Compound	Symmetry	Method	Result
Zr3ZnN	Cmcm	r2SCAN	mean Zr on-site force constant 182 N/m; mean Zn on-site force constant 97 N/m; mean N on-site force constant 186 N/m
CuS3O9	Cc, monoclinic	r2SCAN	mean Cu on-site force constant 176 N/m; mean S on-site force constant 1035 N/m; mean O on-site force constant 376 N/m
Na2MoO2F4	P21/c, monoclinic	r2SCAN	mean Na on-site force constant 53 N/m; mean Mo on-site force constant 885 N/m; mean O on-site force constant 302 N/m; mean F on-site force constant 123 N/m
Cu3NbTeSe3	R3m, rhombohedral	r2SCAN	mean Cu on-site force constant 75 N/m; mean Nb on-site force constant 331 N/m; mean Te on-site force constant 138 N/m; mean Se on-site force constant 144 N/m
KAs4O6Br	P6/mmm, hexagonal	r2SCAN+rVV10	mean K on-site force constant 20 N/m; mean As on-site force constant 377 N/m; mean O on-site force constant 242 N/m; mean Br on-site force constant 24 N/m
SrAsF5	Pbcm, orthorhombic	r2SCAN	mean Sr on-site force constant 107 N/m; mean As on-site force constant 321 N/m; mean F on-site force constant 104 N/m
CaLa2B10O19	C2	r2SCAN	mean Ca on-site force constant 138 N/m; mean La on-site force constant 189 N/m; mean B on-site force constant 579 N/m; mean O on-site force constant 409 N/m
calcium bismuth telluride Ca4Bi2Te	I-42d, tetragonal	r2SCAN+rVV10	mean Ca on-site force constant 58 N/m; mean Bi on-site force constant 80 N/m; mean Te on-site force constant 59 N/m
PbFCl-type samarium oxide chloride	-	r2SCAN	mean Sm on-site force constant 208 N/m; mean O on-site force constant 185 N/m; mean Cl on-site force constant 63 N/m
RbH2Cl3	C2/c	r2SCAN	mean Rb on-site force constant 21 N/m; mean H on-site force constant 85 N/m; mean Cl on-site force constant 94 N/m